Computed values

a constant relaxation time in r²SCAN with spin-orbit coupling predicts that Ta3Rh2IrSn3 (Imm2, no. 44) (temperature: 300, doping: 20) has a Seebeck coefficient at 300 K and an electron concentration of 10²⁰ cm⁻³ in the constant relaxation time approximation of -98 μV K⁻¹ and a p-type Seebeck coefficient S (CRTA, p = 10²⁰ cm⁻³, T = 300 K) of 329 μV K⁻¹.
SCAN predicts that rock-salt SnAs (Fm-3m, no. 225) (remark: doubtful) has an electronic DOS in a window of about ±0.4 eV centered on the Fermi energy of 0.330 states/eV per atom.
DFT (r2SCAN) predicts that V2GaC (P63/mmc) has a formation enthalpy of -0.6 eV/atom.
DFT (r2SCAN) gives K2TiO3 (Cmcm) a shear modulus of 28 GPa and an E of 73 GPa.
hybrid DFT (HSE06) gives InOCl (Pmmn, no. 59) a computed E_gap of 4.0 eV.
DFT (r2SCAN) gives SrRu4Sb12 (Im-3) an average volume per atom of 24 A^3/atom.
MACE-MPA-0 (machine-learned potential) predicts that Ta2WCu (P4/mmm, no. 123) (remark: without LO-TO splitting) has a maximum zone-center phonon frequency (no LO-TO splitting) of 164 cm^-1.
VASP (PBEsol) predicts that indium-doped 4H-SiC with a doping concentration of 10^16.7 cm⁻³, grown at 1550 °C, an anion share of 1 and a hydrogen pressure of 10^−1 bar (remark: hydrogen from H2 or its compound with the anion, whichever gives it the lower chemical potential) has an acceptor transition level relative to the VBM of 0.274 eV and a thermodynamic supersaturation of 1.23 eV.
at 0 K, the Pockels tensor gives BaI2·2H2O (C2/c) a max. clamped EO coefficient r_ij of 0.00 pm/V, a maximum ratio of clamped n³r to the dielectric constant in the field direction of 0.00 pm/V and a n³r^S in the optimum orientation of 0.0 pm/V.
DFT (PBEsol) gives rock-salt LaSe (Fm-3m) (+1% biaxial strain in the (001) plane) a min. optical phonon freq. at Γ (imag. as negative) of 177.7 cm^-1.
DFT (r2SCAN) predicts that BaMnO2 (P3121, no. 152) has a largest local moment of 3.54 μB, a saturation magnetic polarisation J_s of 0.00 T and a magnetic energy difference ΔE = E_other − E_FM (lowest-energy other order) of -164 meV per magnetic atom.
PET-OMAD-S (machine-learned potential) predicts that AlB2-type VB2 (P6/mmm, no. 191) has a C44 of 234.8 GPa, a highest Γ-point phonon frequency of the simulation cell of 948.3 cm^-1, a ν_VRH of 0.176, a longitudinal sound speed in the polycrystalline material of 10.65 km/s, a transverse wave speed c_T in a polycrystalline solid of 6.683 km/s and a θ_D from elastic constants of 1111 K. When VB2 (P6/mmm) is measured, the Debye temperature is 880 K.
EAM (force field) gives ordered W0.8Mo0.2 (R-3m, no. 166) an average volume per atom of 16 A^3/atom.
DFT (PBE) gives RbPt2 (Fd-3m) a total magnetic moment per atom of 0.0 μ_B/atom.
PET-OMAD-S (machine-learned potential) gives ordered Hf0.25Zr0.75N (P-6m2, no. 187) an incompressibility of 230 GPa.
DFT (r2SCAN) predicts that BaScO2(OH) (Pmc21, no. 26) has a volumetric mass density of 5.06 g/cm^3, a ΔE vs. competing phases of 61 meV per atom and an atomization energy per atom of 5.67 eV/atom.
PBE+D3(BJ) gives a two-dimensional crystal of CrI3 (P3112, no. 151) (1L nanosheet) a maximum site-projected spin moment of 2.927 μB.
DFT (PBEsol) predicts that 2H-AgInO2 (P63/mmc) has a min. optical phonon freq. at Γ (imag. as negative) of 28.86 cm^-1, an average κ_L at 300 K of 17.68 W/(m·K), a κ_L perpendicular to c at 300 K of 15.47 W/(m·K), a c-axis lattice thermal conductivity at 300 K of 22.10 W/(m·K) and an average lattice thermal conductivity of the isotopically pure crystal at 300 K of 17.75 W/(m·K).
DFT (LDA) gives TaTi2C2N (P-3m1, no. 164) an electronic DOS in a window of about ±0.2 eV centered on the Fermi energy of 0.344 states/eV per atom.
DFT (PBE) predicts that cristobalite-like BPO4 has a CBM effective mass of 0.58 m0.
PW91 predicts that galena (PbS) (Fm-3m, no. 225) has a formation enthalpy of -0.6 eV/atom. In experiments on it, the formation enthalpy is -100 kJ/mol, or -0.518 eV/atom (298 K).
MACE-MPA-0 (machine-learned potential) predicts that CuGaSe2 (R-3m) has a formation enthalpy of -0.2 eV/atom. As measured, CuGaSe2 (I-42d) has a formation enthalpy of -316.6 kJ/mol.
DFT (PBEsol) predicts that PbSrTiZrO6 (F-43m, no. 216) (remark: doubtful) has a directionally averaged hole effective mass (harmonic mean) of 1.428 m0.
DFT (r2SCAN) gives CrB-type ZrAl (Cmcm) a volumetric mass density of 5.00 g/cm^3, a ΔE vs. competing phases of 22 meV per atom, an atomization energy per atom of 5.16 eV/atom and a DOS at the Fermi level of 0.58 per eV per atom. In the lab, ZrAl (Cmcm) shows a density of 5.02 g/cm³ (X-ray density, Guinier X-ray diffraction).
r²SCAN+rVV10 predicts that Hg2TaBr6 (P-1, no. 2) has an average volume per atom of 30 A^3/atom.
DFT (r2SCAN) gives CsCl-type ReAl a shear modulus of 65 GPa and an E of 178 GPa.
isotropic Eliashberg theory in PBEsol predicts that Ti2RuIr (Fm-3m) has an isotropic Eliashberg T_c of 14.3 K.
DFT (PBE) gives LiBC4N4 (P-43m, no. 215) a volumetric mass density of 1.19 g/cm^3, a ΔE vs. competing phases of 407 meV per atom and an atomization energy per atom of 6.06 eV/atom. As measured, it has a density of 1.228 g/cm³ (cubic, calculated from X-ray cell).
DFT (r2SCAN) gives U2B2C (I4/mmm, no. 139) an average volume per atom of 14 A^3/atom.
PBE perturbation theory predicts that cancrinite-type SiO2 containing 12 CH2 bridges has a refractive index of 1.589.
DFT (r2SCAN) predicts that EuHfSbO6 (P312, no. 149) has a volumetric mass density of 7.42 g/cm^3 and an atomization energy per atom of 5.87 eV/atom.
r²SCAN+rVV10 gives NaICl6 (R-3, no. 148) a computed smallest direct band-gap energy E_g,dir of 2.77 eV.